L12 Fe₃Pt [Pm-3m], (110) surface plane, top layer a half layer of Fe, then FePt by DFT (r2SCAN) → average surface stress (fxx + fyy)/2 (positive in tension) 1.4 N/m
SrCaCuGeSi2 [Fmmm], (010) surface, ending in half a plane of SrCa over CuGeSi2 by DFT (r2SCAN) → average surface stress (fxx + fyy)/2 (positive in tension) -0.3 N/m
Fe5Co [Cmmm], (010) surface, ending in 2 Fe over FeCo by DFT (r2SCAN) → average surface stress (fxx + fyy)/2 (positive in tension) 1.9 N/m
CeRu2P2 [I4/mmm], (103) surface, ending in Ru over P by DFT (r2SCAN) → average surface stress (fxx + fyy)/2 (positive in tension) -1.0 N/m
BaAu₂Sb₂ [P2₁/m], (001) surface plane, top layer a half layer of Sb, then Au by r2SCAN+rVV10 → average surface stress (fxx + fyy)/2 (positive in tension) 0.8 N/m
BiScS3 [P21/m], (10-2) surface, ending in S (out of ScS) over BiS, Sc (out of ScS) and S by r2SCAN+rVV10 → average surface stress (fxx + fyy)/2 (positive in tension) 0.4 N/m
ZrCoSi [Pnma], (101) surface, ending in Zr2Si over Co by DFT (r2SCAN) → average surface stress (fxx + fyy)/2 (positive in tension) 1.0 N/m
MgGa2SnAs4 [I-42m], (110) surface, ending in half a plane of Ga2As2 over MgSnAs2 by r2SCAN+rVV10 → average surface stress (fxx + fyy)/2 (positive in tension) 0.6 N/m
Y₃Mg₃Ir₂Pt [P-62m], (10-10) surface plane, top layer Y, then Ir by DFT (r2SCAN) → average surface stress (fxx + fyy)/2 (positive in tension) 0.5 N/m
Sc₂GeS [R-3m], (10-11) surface plane, top layer a half layer of Ge, then Sc by DFT (r2SCAN) → average surface stress (fxx + fyy)/2 (positive in tension) -0.7 N/m
ScTiN2 [R-3m], (10-11) surface, ending in half a plane of Sc over N by DFT (r2SCAN) → average surface stress (fxx + fyy)/2 (positive in tension) 0.7 N/m
Ca10Si6F [I-42m], (101) surface, ending in half a plane of SiF over Ca by DFT (r2SCAN) → average surface stress (fxx + fyy)/2 (positive in tension) -0.1 N/m
Cs₂U₂O₇ [C2/m], (20-1) surface plane, top layer O, then O and U by DFT (r2SCAN) → average surface stress (fxx + fyy)/2 (positive in tension) 0.4 N/m
V₂B₃ [Cmcm], (110) surface plane, top layer V, then V and B by DFT (r2SCAN) → average surface stress (fxx + fyy)/2 (positive in tension) 2.0 N/m
rutile VO2 [P42/mnm], (110) surface, ending in O over V2O2 by DFT (r2SCAN) → average surface stress (fxx + fyy)/2 (positive in tension) 1.8 N/m
MgAg2Zn [Fm-3m], (100) surface, ending in half a plane of Ag over MgZn by DFT (r2SCAN) → average surface stress (fxx + fyy)/2 (positive in tension) 0.5 N/m
HfTi₅C₅ [C2/m], (010) surface plane, top layer HfTi₅C₅, then HfTi₅C₅ by DFT (r2SCAN) → average surface stress (fxx + fyy)/2 (positive in tension) 3.0 N/m
Y₂Pt₃CuSi₄ [P-4m2], (112) surface plane, top layer PtSi, then Y₂PtCuSi₂ by DFT (r2SCAN) → average surface stress (fxx + fyy)/2 (positive in tension) 1.8 N/m
YNiAl₄ [Cmcm], (112) surface plane, top layer Al, then Ni by DFT (r2SCAN) → average surface stress (fxx + fyy)/2 (positive in tension) 1.4 N/m
Zr₃ON [R-3], (0001) surface plane, top layer O, then 3 Zr by DFT (r2SCAN) → average surface stress (fxx + fyy)/2 (positive in tension) 0.5 N/m
Y₄ScRh₅ [P4/mmm], (001) surface plane, top layer a half layer of Rh, then Y, Rh, Y, Rh and Sc by DFT (r2SCAN) → average surface stress (fxx + fyy)/2 (positive in tension) -1.3 N/m
Au₂P₃ [C2/m], (111) surface plane, top layer a half layer of Au, then P by DFT (r2SCAN) → average surface stress (fxx + fyy)/2 (positive in tension) 0.4 N/m
LaIr5 [P6/mmm], (11-20) surface, ending in half a plane of Ir over LaIr3 by DFT (r2SCAN) → average surface stress (fxx + fyy)/2 (positive in tension) 1.5 N/m
Ca2V3O8 [C2/m], (100) surface, ending in Ca over 4 O by r2SCAN+U → average surface stress (fxx + fyy)/2 (positive in tension) -1.1 N/m
BaLa₂Ta₂N₆ [I4/mmm], (001) surface plane, top layer a half layer of Ba, then 2 N by DFT (r2SCAN) → average surface stress (fxx + fyy)/2 (positive in tension) 0.4 N/m
L12 MnNi₃ [Pm-3m], (111) surface plane, top layer MnNi₃, then MnNi₃ by DFT (r2SCAN) → average surface stress (fxx + fyy)/2 (positive in tension) 1.3 N/m
BaAu₂SiSe₄ [I222], (010) surface plane, top layer 2 Se, then BaAu₂Si by r2SCAN+rVV10 → average surface stress (fxx + fyy)/2 (positive in tension) 0.7 N/m
BiGe4Te5 [Immm], (011) surface, ending in half a plane of Te over Ge, Te and Ge by r2SCAN+rVV10 → average surface stress (fxx + fyy)/2 (positive in tension) 0.1 N/m